Y4SnTe4 (#12), +1.5% biaxial strain in the (100) plane; r²SCAN; maximum first-shell Y–neighbour separation r_max: 3.173 Å; perpendicular strain ε⊥ along the (100) normal: -1.034 %
CaV2(HPO4)(PO4)2 (P21/c); r2SCAN+U; magnitude of the H quadrupole coupling constant: 0.178 MHz; max. NQR freq. (H): 0.141 MHz
Ba3Zn8 (#71); r²SCAN; C44: 13.7 GPa; C55: 7.1 GPa; C66: 1.7 GPa
CeIr2B2 (#70); r²SCAN; C44: 47.7 GPa; C55: 99.1 GPa; C66: 62.0 GPa
KNa2Bi (#225); r2SCAN+rVV10; average QTAIM atomic volume of K: 23.6 Å^3; average QTAIM atomic volume of Na: 11.4 Å^3; average QTAIM atomic volume of Bi: 72.6 Å^3
hexagonal Sr(10-10)/c-BN(110) junction; r2SCAN+rVV10; shortest distance across the interface: 2.50 Å; interfacial dipole shift: -1.30 eV
La2Rh3CuAs4 (P-4m2); r²SCAN; EFG tensor eigenvalue Vzz for La: -1.84 ×10²¹ V/m²; ηQ(La): 0.37; magnitude of the La quadrupole coupling constant: 9.16 MHz; max. NQR freq. (La): 1.94 MHz; EFG tensor eigenvalue Vzz for Cu: 0.54 ×10²¹ V/m²; ηQ(Cu): 0.00
Tl2TeBr6 (#128), hole transport; HSE06 + spin-orbit coupling; Seebeck coefficient S at T = 900 K and doping concentration 1e+18 cm⁻³: 782 μV/K; Seebeck coefficient S at T = 900 K and doping concentration 1e+19 cm⁻³: 583 μV/K; Seebeck coefficient S at T = 900 K and doping concentration 1e+20 cm⁻³: 384 μV/K; Seebeck coefficient S at T = 900 K and doping concentration 1e+21 cm⁻³: 179 μV/K